First-principles data

Calculations on BaGe3 [P6_3/mmc, No. 194] with r²SCAN+rVV10 yield a highest plasma frequency of 9.38 eV and a ratio of the highest to the middle plasma frequency of 3.6. Calculations on Cs2TlCuF6 [Fm-3m] with GGA-PBE yield a density of 5.61 g/cm³, an energy above competing phases of 40 meV/atom and a cohesive energy of 3.51 eV/atom. Calculations on CdSnTe2 [P-4m2, No. 115] with HSE06@PBE yield a calculated smallest direct gap of 1.136 eV. Calculations on GeO4Sn [Cmmm, No. 65] with r2SCAN meta-GGA yield a calculated band gap of 1.68 eV. With MACE-MPA-0 (machine-learned potential), we obtain for zinc-blende ZnO (+1.2% uniaxial strain along [110]) an energy relative to the unstrained cell of 0.634 meV/atom and a uniaxial stress, positive in tension of 1.357 GPa. Calculations on Tl2BrCl [R-3m] with G0W0 with spin-orbit coupling yield a calculated band gap of 3.68 eV. Calculations on Cu2La [P6/mmm, No. 191] with PW91 yield an energy of formation of -0.24 eV per atom. When CInZr2 (P63/mmc) is measured, the density is 7.1 g/cm³ (theoretical density from lattice parameters). Calculations on CInZr2 MAX phase with r2SCAN meta-GGA yield a density of 6.98 g/cm³, a cohesive energy of 6.18 eV/atom and a states at Fermi level of 0.26 per eV per atom. With r²SCAN, of the electrons alone, at long wavelengths, we obtain for FO3SbTe [P2_1, No. 4] a birefringence of 0.146 and a refractive index of 2.057. In experiments on unstrained MgAg (Pm-3m), the resistivity is 4.873 μΩ cm. Calculations on B2 MgAg [Pm-3m] (+3% biaxial strain in the (001) plane) with r2SCAN meta-GGA (remark: doubtful: the k-mesh, or the interpolation on it, may be too coarse) yield a resistivity at 300 K of 4.2 μΩ cm. Calculations on aluminium orthophosphate-34 with r2SCAN meta-GGA yield a calculated least direct gap of 6.53 eV. Calculations on Ba2BiCoO6 [C2] with r²SCAN+U yield a density of 7.06 g/cm³ and an energy above competing phases of 70 meV/atom.